Simulation summary

Sr3W2O9 in R-3c, rhombohedral by HSE06 => theoretical smallest direct band-gap energy Eg,dir 5.02 eV, theoretical band gap in the presence of spin-orbit coupling 4.90 eV, theoretical min. direct gap (incl. SOC) 4.97 eV
Y2RuO6 in P21/c, monoclinic by HSE06 => theoretical smallest direct band-gap energy Eg,dir 1.34 eV